| Crystal | Space group | Functional | Conventional cell volume (8 atoms) [Å³] |
|---|---|---|---|
| Pb2Zn2SeS3 | Pm, #6 | r²SCAN | 198.3 |